Q: What does DFT-r2SCAN give for PtPb2 (I4/mcm)?
A: The formation energy is -0.17 eV per atom.

Task: estimate the DFT-r2SCAN result for Ta3Mo2Pd (P4/mmm).
Answer: formation energy -0.20 eV per atom

Q: What does r²SCAN+U+rVV10 give for vanadium pentoxide (C2/m)?
A: The formation energy is -2.23 eV per atom.
In experiments on V2O5 (Pmmn), the formation enthalpy is -373 kcal/mol (298 K).

Q: What does r²SCAN+rVV10 give for CBr3F (Pnma)?
A: The formation energy is -0.31 eV per atom.